DFT results

Compound  Space group  Functional  Remark  Result
trigonal MnNiSeTe  P3m1, trigonal  LDA  another spin order may be lower  net moment 3.26 μB/formula unit
zircon-type yttrium chromate(V)  -  PBEsol  -  net magnetic moment per f.u. 1.00 Bohr magnetons
orthorhombic Ba3Tl2O  Cmcm, orthorhombic  r2SCAN+rVV10  -  total magnetic moment per formula unit 0.00 μB
hexagonal ScZrVFe3  P6_3mc, hexagonal  r²SCAN  -  net magnetic moment 3.23 μB per formula unit